[r2SCAN+D3] ArCl₂ in Ibam, no. 72: magnetic moment = 0.00 Bohr magnetons per atom
[r2SCAN meta-GGA] K2PdP2 in Cmcm: magnetic moment = 0.00 Bohr magnetons per atom
[r2SCAN+rVV10] CsFe₂As₂ in I4/mmm, no. 139: magnetic moment = 0.00 Bohr magnetons per atom
[r2SCANh] MnTi₂Cl₆ in P3̄1m, no. 162: magnetic moment = 0.11 Bohr magnetons per atom
[r2SCAN meta-GGA] La2MgPd2 in P4/mbm: magnetic moment = 0.00 Bohr magnetons per atom
[r2SCAN+rVV10] SiCH₂Cl₂ in Cc, no. 9: magnetic moment = 0.00 Bohr magnetons per atom
[r2SCAN+D3] H₅P₃O₅Cl₄ in P1, no. 1: magnetic moment = 0.00 Bohr magnetons per atom
[r2SCAN meta-GGA] YUO4 in P4/mmm (remark: the magnetic order is undecided): magnetic moment = 0.17 Bohr magnetons per atom
[r2SCAN meta-GGA] NaGdIn₂Br₆ in C2, no. 5: magnetic moment = 0.70 Bohr magnetons per atom
[optB86b-vdW] CaSn₂P₂ in P6₃/mmc, no. 194: magnetic moment = 0.00 Bohr magnetons per atom
[r2SCAN+rVV10] CaV2O6 in C2/m: magnetic moment = 0.00 Bohr magnetons per atom
[rev-vdW-DF2] P₂H₃I₃ in Cm, no. 8: magnetic moment = 0.00 Bohr magnetons per atom
[r2SCAN+rVV10] CdMnSe₂ in P4̄m2, no. 115: magnetic moment = 0.00 Bohr magnetons per atom
[r2SCAN+rVV10] CuMoCl₄ in P1̄, no. 2: magnetic moment = 0.00 Bohr magnetons per atom
[r2SCAN+U] FeHPO3 in Pnma: magnetic moment = 0.00 Bohr magnetons per atom
[r2SCAN0] RbBF4 in I41/amd: magnetic moment = 0.00 Bohr magnetons per atom
[DFT (PBE)] KPrGeSe₄ in P2₁, no. 4 (remark: 4f moments left out): magnetic moment = 0.00 Bohr magnetons per atom
[r2SCAN+rVV10] LiEuPSe₄ in Ama2, no. 40: magnetic moment = 0.00 Bohr magnetons per atom
[r2SCAN meta-GGA] Ca₃La₃Lu₃Ir in P6₃/mmc, no. 194: magnetic moment = 0.00 Bohr magnetons per atom
[r2SCAN+U] Fe₂GaMoO₆ in R3, no. 146: magnetic moment = 0.70 Bohr magnetons per atom
[r2SCAN meta-GGA] Li₂Ni₁₂P₇ in P6̄, no. 174: magnetic moment = 0.00 Bohr magnetons per atom
[r2SCAN meta-GGA] La₄Mn₂Fe₂O₁₁ in P1, no. 1: magnetic moment = 0.00 Bohr magnetons per atom
[r2SCAN meta-GGA] SrAl₂Sn₂ in P3̄m1, no. 164: magnetic moment = 0.00 Bohr magnetons per atom
[r2SCAN meta-GGA] aurous iodide in P6̄m2, no. 187: magnetic moment = 0.00 Bohr magnetons per atom